Calculated properties

CaY2O4 (Cmcm) | PET-OMAD-S (machine-learned potential) | unit-cell volume: 387.4 Å³ | number of atoms in the cell: 28
Nb₄AlC₂P (P6̄m2) | HISS | unit-cell volume: 110.7 Å³ | number of formula units Z: 1
Au₃PS₄ (P4̄3m) | PET-OMAD-S (machine-learned potential) | unit-cell volume: 163.6 Å³ | number of atoms in the cell: 8
Cd₅Se₂Te₃ (I4̄m2) | PBEsol | unit-cell volume: 634.9 Å³ | number of formula units Z: 2
barium uranium niobium oxide BaUNbO₆ (P3̄1c) | r2SCAN+U | unit-cell volume (Z = 2): 305.6 Å³ | volume per atom: 16.98 Å³
Rb₂Cd₈AsP₅ (P2/m) | SevenNet-l3i5 (machine-learned potential) | unit-cell volume: 426.2 Å³ | number of formula units Z: 1
AgAlSiSe₄ (I4̄) | PBEsol | unit-cell volume (14 atoms): 332.0 Å³ | volume per atom: 23.71 Å³
MgCd₂Se₂S (P2₁) | PBEsol | unit-cell volume: 315.6 Å³ | number of atoms in the cell: 12 | volume per atom: 26.30 Å³